DFT results

r²SCAN predicts that ScZr₂NbN₄ [I4̄m2, No. 119] has a unit cell volume (16 atoms) of 184.0 Å³ and a volume per atom of 11.50 Å³.
HSE gives KNaS [P63/mmc] a unit cell volume (6 atoms) of 155.5 Å³ and a volume per atom of 25.92 Å³.
SevenNet-l3i5 (machine-learned potential) predicts that In₃PAsSb [P3m1, No. 156] has a volume of the unit cell (Z = 1) of 185.2 Å³.
r²SCAN gives Ca₂PdSnO₆ [P2₁/c, No. 14] a volume of the unit cell of 238.0 Å³ and a number of formula units Z of 2.
r²SCAN+rVV10 gives ZrWS₅ [Cmcm, No. 63] a cell volume V (28 atoms) of 581.0 Å³.
EAM (force field) gives D022 MoNi₃ a unit cell volume (8 atoms) of 94.94 Å³.
GGA-PBEsol predicts that TiNbGe2Si2 [C2] has a cell volume (Z = 2) of 178.6 Å³.
r²SCAN+U+rVV10 predicts that V2O3F [Cmcm] has a cell volume (Z = 8) of 500.2 Å³.
LDA predicts that CS₂ [C2/c, No. 15] has a unit cell volume of 268.4 Å³, a number of atoms in the cell of 12 and a volume per atom of 22.37 Å³.
r²SCAN gives LiSr₂CoN₂ [P4₂/mnm, No. 136] a cell volume (Z = 2) of 212.2 Å³ and a volume per atom of 17.68 Å³.
PBE+U predicts that Li₂NiAs₂O₇ [Imma, No. 74] has a unit cell volume of 685.4 Å³, a number of atoms in the cell of 48 and a volume per atom of 14.28 Å³.
HSE predicts that Zr4PdPt [P4/mmm] has a volume of the conventional unit cell of 119.6 Å³ and a number of atoms in the cell of 6.
MACE-MPA-0 (machine-learned potential) predicts that Ga₂SeTe₂ [Cc, No. 9] has a unit cell volume of 621.2 Å³ and a number of atoms in the cell of 20.
r²SCAN+rVV10 gives Ba₃₈LaMoBi₁₆O₁₆ [I4/mmm, No. 139] a cell volume (Z = 2) of 4812 Å³.
r²SCAN gives BeZn₃SeTe₃ [R3m, No. 160] a cell volume (hexagonal axes, Z = 3) of 618.9 Å³.
GGA-PBEsol predicts that Hf₂TaAlC₄ [Pmmm, No. 47] has a unit cell volume (Z = 1) of 90.98 Å³.